Computed values

We ran r2SCAN on BaPtAg (space group P-6m2) and found that its average Ba Bader charge is 1.34 e, its average Pt Bader charge is -1.05 e and its average Ag Bader charge is -0.29 e. We ran r2SCAN on tetragonal BaPdZnSn2 (space group I-4m2) and found that its N(E_F) including spin-orbit coupling is 0.37 per eV per atom. We ran HSE06 on HfTi3O8 (space group P-1) and found that its calculated band gap is 4.1 eV. When YbAl2Cl8 (space group I41/acd) is calculated with r²SCAN+rVV10, the ∂E_g/∂p is 50.0 meV/GPa, the calculated bandgap volume deformation potential α_V is -0.80 eV, the calculated V(∂E_g^dir/∂V) is -0.80 eV and the hydrostatic bulk modulus is 15.9 GPa. We ran r2SCAN on monoclinic SrBOF3 (space group P21/c) and found that its absolute value of the nuclear quadrupole coupling constant of boron is 1.08 MHz, its highest pure quadrupole resonance frequency of boron is 0.595 MHz, its main component V_zz of the EFG tensor at O is 9.01 ×10²¹ V/m², its η_Q(O) is 0.56, its absolute value of the nuclear quadrupole coupling constant of oxygen is 5.58 MHz and its highest pure quadrupole resonance frequency of oxygen is 1.59 MHz. When tetragonal NiCoCrO4 (space group P4122) is calculated with r²SCAN+U, the closest Co–O contact distance is 1.85 Å, the closest Cr–O contact distance is 1.97 Å and the closest Ni–O contact distance is 2.04 Å. When triclinic CuMgP2O7 (space group P-1) is calculated with r²SCAN+U, the T_MFA is 21 K and the Curie-Weiss temperature θ_CW is -22 K. We ran r2SCAN on perovskite-type CdGeO3 and found that its u_rms(O) along a at 298 K is 0.076 Å, its root mean square displacement (RMSD) of O along the crystallographic b axis at 298 K is 0.074 Å and its root-mean-square displacement of oxygen along the c axis at 298 K is 0.071 Å. When orthorhombic RhCo3Ag2 (space group Amm2) is calculated with r2SCAN, the a-axis length is 4.393 Å, the lattice parameter b is 7.965 Å, the c-axis length is 4.702 Å, the theoretical density is 10.00 g/cc and the mean nearest-neighbour (NN) spacing is 2.561 Å. When a substitutional chlorine impurity at the oxygen site (ClO) in orthorhombic Ca2PdO4 (space group Pbam) (site 4g at 0.21 0.05 0) is calculated with HSE06, the (+/0) thermodynamic transition level above the valence band edge is 1.33 eV and the donor ionization energy (+/0) is 1.11 eV. When RuO2 (110)/1L-InSe is calculated with r²SCAN+rVV10, the rigid work of separation is 0.385 J/m², the sheet-to-surface distance is 2.27 Å, the WF of the contact is 5.46 eV and the vacuum level shift on adding the 2D layer is -0.256 eV. We ran r2SCAN on monoclinic Fe2NiPt8 (space group C2/m) and found that its main component V_zz of the EFG tensor at Fe is -1.24 ×10²¹ V/m², its η_Q(Fe) is 0.38, its main component V_zz of the EFG tensor at Ni is 4.72 ×10²¹ V/m², its η_Q(Ni) is 0.45, its absolute value of the nuclear quadrupole coupling constant of nickel is 18.5 MHz and its highest pure quadrupole resonance frequency of nickel is 9.56 MHz.